When FeB-type titanium monosilicide (space group #62) is calculated with rev-vdW-DF2, the near-Fermi-level density of states (DOS, window half-width ≈ 0.2 eV) is 0.297 states/eV per atom.
When hcp MoH is calculated with PBEsol with the coupling to phonons, the linear specific heat coefficient is 2.76 mJ/(mol K²).